DFT results

r2SCAN+U+rVV10 predicts that Na3Tl3FeBr8 in #12 has a formation energy relative to the convex hull of 46 meV per atom, a ρ_calc of 4.87 g/cm3 and a formation energy with SOC of -1.195 eV per atom.
r2SCAN+rVV10 gives C10H9BrO5 in #2 a formation energy relative to the convex hull of 315 meV per atom, an E_coh of 4.88 eV per atom and a ρ_calc of 2.00 g/cm3.
r2SCAN+rVV10 predicts that Sr2SnSe4 in #11 has a formation energy relative to the convex hull of 51 meV per atom, an E_coh of 4.10 eV per atom, a ρ_calc of 4.85 g/cm3 and a formation energy with SOC of -1.501 eV per atom.
r2SCAN+rVV10 gives Cs2Rb3KCl6 in #12 a formation energy relative to the convex hull of 28 meV per atom, an E_coh of 3.34 eV per atom and a ρ_calc of 2.94 g/cm3.
r²SCAN gives Sr6ZnIr2O12 in C2/m a formation energy relative to the convex hull of 4 meV per atom, an E_coh of 5.16 eV per atom, a ρ_calc of 6.63 g/cm3 and a formation energy with SOC of -2.286 eV per atom.
r²SCAN gives Hg3O(AsO4) in #14 a formation energy relative to the convex hull of 0.0 meV per atom, an E_coh of 2.85 eV per atom, a ρ_calc of 8.76 g/cm3 and a formation energy with SOC of -0.791 eV per atom.
r2SCAN+rVV10 predicts that Tl3ICl2 in #71 has a formation energy relative to the convex hull of 52 meV per atom, an E_coh of 2.86 eV per atom, a ρ_calc of 6.33 g/cm3 and a formation energy with SOC of -0.913 eV per atom.
r²SCAN gives Tl2BeSnF6 in #1 a formation energy relative to the convex hull of 38 meV per atom, an E_coh of 4.19 eV per atom, a ρ_calc of 6.02 g/cm3 and a formation energy with SOC of -2.497 eV per atom.
r2SCAN+U gives MgVF4 in #65 a formation energy relative to the convex hull of 5 meV per atom and a ρ_calc of 3.58 g/cm3.
r²SCAN predicts that Sr2V2O7 in #2 has a formation energy relative to the convex hull of 14 meV per atom, an E_coh of 6.00 eV per atom and a ρ_calc of 4.10 g/cm3.
r2SCAN+U gives CrMoO4 in C2/c a formation energy relative to the convex hull of 211 meV per atom and a ρ_calc of 4.88 g/cm3.
r²SCAN predicts that Rb2(HF)(BF4)F in #8 has a formation energy relative to the convex hull of 30 meV per atom, an E_coh of 4.42 eV per atom and a ρ_calc of 3.22 g/cm3.